| Crystal | Space group | Method | L* (CIELAB colour) | a* | CIELAB b* | CIE 1976 a,b chroma |
|---|---|---|---|---|---|---|
| NbIr₃Al₂ | P4/mmm | r2SCAN | 76 | -4 | 2 | 4 |
| Sc₆As₃TeS₂ | C2/m | r2SCAN | 61 | 0.00 | -5 | 5 |
| Zr₂TcTl | P4/mmm | r2SCAN | 80 | 0.00 | 0.00 | 1 |
| SrRh₄P₂ | P4₂/mnm | r2SCAN | 84 | -2 | 3 | 4 |
| Y₂Co₃Ge | P6₃/mmc | r2SCAN | 79 | 2 | 3 | 3 |
| Ca₂NiZn₃Ga₄ | P-4m2 | r2SCAN | 81 | 7 | 6 | 9 |
| Ca₃Al₂Si₂ | Immm | r2SCAN | 72 | -1 | 0.00 | 1 |
| LaIrPdSb₂ | P4/nmm | r2SCAN | 69 | 0.00 | -1 | 1 |
| LiCaHg | Cmcm | r2SCAN | 90 | -1 | 0.00 | 1 |
| Cu₃Au₄Ga | Pmma | r2SCAN | 84 | 4 | 11 | 12 |
| GaAlBi | P-1 | r2SCAN | 89 | 1 | 0.00 | 1 |
| Mg₈Pd₂Cu | C2/m | r2SCAN | 91 | -2 | 6 | 6 |
| Mg₃Pd₂CuIn₃ | P-62m | r2SCAN | 83 | 4 | -1 | 4 |
| ScHfIr₆ | P4/mmm | r2SCAN | 81 | -3 | 13 | 13 |
| Fe₃GaN | R-3m | r2SCAN | 72 | 3 | 0.00 | 3 |
| MgCuAl₃ | P2₁/m | r2SCAN | 91 | 0.00 | -1 | 2 |
| Y₄Mg₅ | I4/mmm | r2SCAN | 82 | 0.00 | 2 | 2 |
| Ba2Zn2I | R-3m | r2SCAN+rVV10 | 71 | -4 | 27 | 27 |
| ScIr₅Ga₄ | P4/mmm | r2SCAN | 72 | 2 | 0.00 | 2 |
| Co₂NiZnC | P4/mmm | r2SCAN | 78 | -1 | 12 | 12 |
| TaIr₃Ga₂ | P4/mmm | r2SCAN | 78 | -6 | 7 | 10 |
| V2CoNiIr2Al2 | P-4m2 | r2SCAN | 75 | 1 | -7 | 7 |
| Y₄SiI₅ | C2/m | r2SCAN+rVV10 | 59 | -2 | 15 | 15 |
| V3Mn2Rh | P4/mmm | r2SCAN | 78 | 2 | 4 | 4 |